Calculated properties

L12 TiPt3 [Pm-3m] by EAM (force field) → conventional cell volume (Z = 1) 61.96 Å³
Ca3 Ga4 Pt4 [I4̄3m] by DFT (r2SCAN) → unit cell volume 456.3 Å³, number of formula units Z 2
Ge1 La2 Rh3 [P6₃/mmc] by DFT-PBEsol → unit-cell volume (Z = 2) 221.1 Å³
matlockite-type BaFBr by PET-MAD-S 1.6 (machine-learned potential) → conventional cell volume 153.0 Å³, number of atoms in the cell 6